DFT results

formula; functional; remark; result
ML PtS2 supported on Bi(01-12); r2SCAN+rVV10 with HSE06 band edges; this method failed a lab check: a barrier's change between two contacts, against spectra; "electron barrier 0.616 eV; hole barrier 2.035 eV"
Co(0001)/SrMoO4(112) (scheelite structure); r2SCAN+rVV10 with HSE06 band edges; -; electron barrier 1.06 eV
YSi on ZnO(0001); r2SCAN with HSE06 band edges; this method failed its lab check; "electron barrier 0.25 eV; hole barrier 2.25 eV"
orthorhombic ZrSi2(001) contact on hexagonal CdS(10-10); r2SCAN+rVV10 with HSE06 band edges; this method failed a lab check: a barrier's change between two metals on one substrate; "electron barrier 0.36 eV; hole barrier 1.83 eV"
cubic CoAl(100) contact on monoclinic ZrS3(001); r2SCAN+rVV10 with HSE06 band edges; this method failed a lab check: a barrier's change between two metals on one substrate; "electron barrier 0.25 eV; hole barrier 1.71 eV"
Fm-3m Co2MnGe(111) on P63/mmc Sc2O2S(0001); r2SCAN+rVV10 with HSE06 band edges; this method failed a lab check: a barrier's change between two metals on one substrate; "electron barrier 0.907 eV; hole barrier 2.34 eV"
YPt3/Si(110); r2SCAN with HSE06 band edges; this method failed its lab check; "electron barrier 0.65 eV; hole barrier 0.47 eV"
Ni2B on c-BN(001); r2SCAN with HSE06 band edges; this method failed its lab check; "electron barrier 3.34 eV; hole barrier 2.44 eV"
Fd-3m YRh2(100) on P63mc GaN(11-20); r2SCAN+rVV10 with HSE06 band edges; this method failed a lab check: a barrier's change between two metals on one substrate; "electron barrier 1.31 eV; hole barrier 1.89 eV"
PtTe on AlN(000-1); r2SCAN with HSE06 band edges; this method failed its lab check; "electron barrier 3.74 eV; hole barrier 1.87 eV"
Sc3Si5/GaN(000-1); r2SCAN with HSE06 band edges; this method failed its lab check; "electron barrier -0.67 eV; hole barrier 3.82 eV"
ML WSSe (Se side down) supported on TiN(100); r2SCAN+rVV10 with HSE06 band edges; this method failed a lab check: a barrier's change between two contacts, against spectra; "electron barrier 0.278 eV; hole barrier 1.65 eV"
hexagonal Cd(0001) contact on hexagonal AlN(0001)A, fit 3; r2SCAN+rVV10 with HSE06 band edges; this method failed a lab check: a barrier's change between two metals on one substrate; "electron barrier 2.99 eV; hole barrier 2.65 eV"
I4/mcm Co2B(211) on R-3 SbI3(10-11); r2SCAN+rVV10 with HSE06 band edges; this method failed a lab check: a barrier's change between two metals on one substrate; "electron barrier 1.06 eV; hole barrier 1.13 eV"
Fe(110) on Si2N2O(010) (sinoite structure); r2SCAN+rVV10 with HSE06 band edges; -; electron barrier 3.93 eV
cubic Ag(111) contact on cubic Rb2S(111); r2SCAN+rVV10 with HSE06 band edges; this method failed a lab check: a barrier's change between two metals on one substrate; "electron barrier 2.19 eV; hole barrier 0.767 eV"
V3Si/BeTe(001); r2SCAN with HSE06 band edges; "this method failed a lab check: a barrier's change between two contacts on one III–V crystal; this method failed a lab check: a barrier's change between two nitrides or other such compounds on Si or Ge"; "electron barrier 1.74 eV; hole barrier 0.672 eV"
ML Sb2Te3 supported on Mo(110); r2SCAN+rVV10 with HSE06 band edges; "the sheet didn't stay whole; this method failed a lab check: a barrier's change between two contacts, against spectra"; "electron barrier -0.343 eV; hole barrier 1.077 eV"
cubic Ta(110) contact on cubic Bi12SiO20(110); r2SCAN+rVV10 with HSE06 band edges; this method failed a lab check: a barrier's change between two metals on one substrate; "electron barrier 1.56 eV; hole barrier 1.81 eV"
cubic ErAs(100) contact on tetragonal ZnIn2Te4(100); r2SCAN+rVV10 with HSE06 band edges; "this method failed a lab check: a barrier's change between two metals on one substrate; 4f levels left out"; "electron barrier 0.64 eV; hole barrier 0.81 eV"
Pd(001) on Nb2O5(111) (B-type pentoxide structure); r2SCAN+rVV10 with HSE06 band edges; -; electron barrier 0.97 eV
Cd(0001)/CaO(110) (rock salt structure); r2SCAN+rVV10 with HSE06 band edges; -; electron barrier 1.95 eV
Au(111)/LaAlO3(10−10) (rhombohedral perovskite structure); r2SCAN+rVV10 with HSE06 band edges; -; electron barrier 2.43 eV
Cu(001)/ZnF2(110) (rutile structure); r2SCAN+rVV10 with HSE06 band edges; -; electron barrier 1.40 eV